Simulation summary

formula  symmetry  method  result
luzonite-type InGa₃As₄  -  HSE06+D3  cell volume 186.6 Å³; number of formula units Z 1; volume per atom 23.32 Å³
delta-WN  P-6m2  r2SCAN meta-GGA  unit cell volume (Z = 1) 20.32 Å³
stannite CuZn₂GaSe₄  No. 121  HISS+SOC  cell volume V 356.4 Å³; number of formula units Z 2
ZrNbSi  No. 139  DFT (PBEsol)  conventional cell volume 211.9 Å³; number of atoms in the cell 12
Ge₃Se₄  No. 12  r²SCAN+rVV10  volume of the conventional unit cell 752.1 Å³; number of formula units Z 4; volume per atom 26.86 Å³
LaZn₂Ga  No. 51  SevenNet-0 (machine-learned potential)  unit cell volume 164.7 Å³; number of atoms in the cell 8
YNi₂B₂C (yttrium nickel borocarbide)  No. 139  SevenNet-0 (machine-learned potential)  volume of the conventional unit cell (Z = 2) 130.6 Å³
ZrCoBi  F-43m  CHGNet 0.3.0 (machine-learned potential)  volume of the unit cell (Z = 4) 244.7 Å³